DFT results

A (010)-oriented surface of monoclinic AlCu₂Pt (space group #12) (5.5 Å film) was studied in PET-OMat-S (machine-learned potential), where its surface energy σ equals 1.71 J/m2.

ZrNb3Co (space group R3m) was studied in revTPSS, where its D(E) averaged from about 0.2 eV below to about 0.2 eV above EF equals 0.994 states/eV per atom.

monoclinic AgIr₂Ca₈ (space group #8) was studied in DFT-r2SCAN, where its bulk resistivity times mean free path along the axis where the product is largest equals 45.3 ×10⁻¹⁶ Ω m².

The Ta(W) defect in triclinic WLi₄O₅ (space group #2) was studied in DD-RSH-CAM, where its acceptor level (0/-1) above Ev equals 2.29 eV and its acceptor level (0/-1) below Ec equals 4.35 eV.

orthorhombic Ru₅Ta₂ScB₂ (space group #65) was studied in DFT-r2SCAN, where its bulk resistivity times mean free path along the axis where the product is largest equals 34.2 ×10⁻¹⁶ Ω m².

tetragonal AlZn₂Hf₃ (space group #123) was studied in DFT-r2SCAN, where its ε1 at 633 nm equals -0.65 and its absorptive part ε2 of the complex permittivity for 633 nm light equals 20.

Within HSE06+BSE, wolframite-type TaGaO₄ is found to have a binding energy E_bind of the lowest momentum-direct exciton of 0.698 eV, a lowest dipole-allowed exciton energy of 4.732 eV, a lowest photon energy hν with α ≥ 10 μm⁻¹ of 4.709 eV, a reflectance at 589 nm of 13.98 % and a 589 nm refractive index of 2.195.

Mn4PtNi5 (space group C2/m) was studied in DFT-PBEsol, where its D_calc equals 9.852 g/cm3, its nearest-neighbor distance averaged over all atoms equals 2.452 Å, its cell parameter a equals 13.12 Å, its lattice parameter b equals 3.753 Å, its cell parameter along the c axis equals 5.068 Å and its interaxial angle β in the conventional cell equals 106.9 °.